Computed values

tetragonal Co3 Mn2 Ni1 Ru2 (P-4m2, No. 115) by WC (remark: another spin order may be lower) => net moment per formula unit 4.29 μB
spinel zinc gallium oxide by DFT (PBEsol) => net moment per formula unit 0.00 μB
rhombohedral thallium(I) hexafluoroantimonate (R-3m, No. 166) by r2SCAN+rVV10 => net moment per formula unit 0.00 μB
hexagonal Ge1 Sc2 (P-62m, No. 189) by r2SCAN meta-GGA => net moment per formula unit 1.97 μB
Mn2FeMoO6 (R3) by r2SCAN meta-GGA (remark: doubtful) => net moment per formula unit 10.0 μB
tetragonal potassium iron disulfide (I-42d, No. 122) by r2SCAN meta-GGA => net moment per formula unit 0.00 μB
cubic Hg1 Rb2 Te1 (Fm-3m, No. 225) by r2SCAN meta-GGA => net moment per formula unit 0.00 μB
tetragonal Cu2 Ni1 Zn1 (P4/mmm, No. 123) by r2SCAN meta-GGA => net moment per formula unit 0.00 μB